First-principles data

CO2 (C2/c), at 6 GPa by r2SCAN -> hole mass (harmonic mean over directions) 2.530 m_e
PtMn2N (I-4m2, tetragonal) by r2SCAN -> magnetic moment 0.00 μB per atom
vertical Mg(OH)2/ZrSSe heterostructure of monolayers by HSE06 with r²SCAN's spin-orbit shift (remark: unreliable, as it has next to no gap) -> computed lower sheet's gap 1.38 eV, computed upper sheet's gap 4.69 eV
MgIr2Al (P4/mmm) by r2SCAN -> plasma frequency 7.19 eV, rms Fermi velocity 10.5 ×10⁵ m/s, resistivity times mean free path 10.3 ×10⁻¹⁶ Ω m², lowest plasma frequency 7.15 eV, highest plasma frequency 7.26 eV, resistivity times mean free path along best axis 10.2 ×10⁻¹⁶ Ω m²
O (oxygen) (P41212, tetragonal), P = 6 GPa by PBEsol+D3 -> computed band gap 0.00 eV
Ni4MgSc (F-43m, cubic) by r2SCAN -> volume 13.0 Å³ per atom
defect chalcopyrite mercury selenogallate (I-4, tetragonal), conduction electrons by r²SCAN with spin–orbit coupling -> highest power factor over relaxation time (with a coefficient of at least 100 microvolt per K, 600 K) 4.2 ×10¹⁰ W/(m K² s), highest power factor over relaxation time (with a coefficient of at least 100 microvolt per K, 900 K) 9.0 ×10¹⁰ W/(m K² s)
Pt5Pd2Co2 (P-1, triclinic) by r2SCAN -> states at the Fermi level per eV per atom of its element (Co 3d) 0.92, states at the Fermi level per eV per atom of its element (Pd 4d) 0.73, states at the Fermi level per eV per atom of its element (Pt 5d) 0.69
Ni7Ti (Fm-3m, cubic), substitutional hafnium impurity at the titanium site, on 1 of 4 sublattice sites by r2SCAN (remark: doubtful) -> substitution energy 0.23 eV
TiSi(001) (Pnma) deposited on InGaSb2(100) (P-4m2) [zincblende (110)] by r²SCAN+rVV10 (remark: this method failed a lab check: work of separation) -> work of separation 1.56 J/m²
BaAu2Br8 (I422) by r²SCAN+rVV10 -> mean Bader basin volume (Ba) 27.2 Å³, mean Bader basin volume (Au) 22.3 Å³, mean Bader basin volume (Br) 34.7 Å³
La2GeCN4F2 (C2/m, monoclinic) by vdW-DF-C09 -> electron effective mass 0.87 electron masses
RuLiF6 (P312, trigonal), (0001) in-plane biaxial strain of +2.4%, no out-of-plane cell relaxation by PBEsol -> lowest optical phonon at the zone centre (negative if imaginary) 109.5 cm⁻¹
PbZn4SiTeO10 (Pnma) by r2SCAN -> hydrostatic bulk modulus 116 GPa
SrP (P-62m, hexagonal) by r²SCAN+rVV10 -> rms displacement along one axis at 298 K (Sr) 0.093 Å, rms displacement along one axis at 298 K (P) 0.096 Å
ordered Sn0.6Si0.3Ge0.1 (R3m, rhombohedral), P = 4.5 GPa by r2SCAN -> change in volume -6.634 %
CoCa2 (C2/m, monoclinic) by r²SCAN+rVV10 -> states at the Fermi level 0.76 per eV per atom
GaFe4S8 (F-43m, cubic) by r²SCAN+rVV10 -> magnetic moment 0.54 μB per atom
AgCaSbTe3 (P21/m, monoclinic), calcium antisite on the antimony site, growth conditions giving the lowest defect formation energy by r²SCAN+rVV10 with HSE06 band edges -> formation energy with Fermi level in mid gap -0.21 eV
KScF4 (P4/mmm, tetragonal), same cell size and shape as ScAgF4 by HSE06+BSE -> binding energy of the lowest direct exciton 2.335 eV, energy of the lowest bright exciton 6.196 eV, refractive index at 589 nm with excitons 1.594
Cd2Si2As3P (C2, monoclinic) by r2SCAN -> shear modulus 36 GPa, Young's modulus 94 GPa
CuNi2CoN (P4/mmm, tetragonal) by r2SCAN -> elastic constant (C11) 384 GPa, elastic constant (C12) 129 GPa, elastic constant (C13) 125 GPa, elastic constant (C33) 404 GPa, elastic constant (C44) 71.1 GPa, elastic constant (C66) 36.8 GPa
SnCd31Se24S8(010) surface (Cm, monoclinic) by r2SCAN -> surface energy 0.35 J/m²
SrPt4Tl (F-43m) by r2SCAN -> mean Bader charge (Sr) 1.41 e, mean Bader charge (Pt) -0.47 e, mean Bader charge (Tl) 0.46 e
ordered Ga0.5Al0.5Sb (P-4m2, tetragonal), substitutional cobalt impurity at the gallium site by r²SCAN+rVV10 with HSE06 band edges -> transition level above valence band (0/-1) 0.09 eV, transition level below conduction band (0/-1) 1.01 eV
CrBa2SbO6 (Fm-3m, cubic), (111) plane strained biaxially by +0.75% by PBEsol -> largest spin moment on one atom 2.495 μB, energy relative to the unstrained cell 1.512 meV/atom, mean in-plane stress, positive in tension 2.475 GPa
Li3TiF6 (C2/c) by r²SCAN+U -> energy above hull 2 meV/atom, density 2.92 g/cm³
wurtz-stannite HgCu2SiS4, conduction electrons by HSE06 with spin–orbit coupling -> Seebeck coefficient at 600 K (doping 1e+18 per cm³) -406 μV/K, Seebeck coefficient at 600 K (doping 1e+19 per cm³) -216 μV/K, Seebeck coefficient at 600 K (doping 1e+20 per cm³) -78 μV/K
RuBa3LiO6 (R-3c, rhombohedral) by r2SCAN -> energy above hull 0.0 meV/atom, cohesive energy 5.20 eV/atom, density 6.00 g/cm³
CoRbBr3 (P63/mmc, hexagonal) by r²SCAN+U+rVV10 -> magnetic moment 0.00 μB per atom
Cd2MgS2Te (P3m1, trigonal), P = 1.5 GPa by HSE06 -> lowest optical phonon at the zone centre (negative if imaginary) 32.89 cm⁻¹
NbHf4ScSi4 (P4/m, tetragonal) by r2SCAN -> magnetic moment 0.07 μB per atom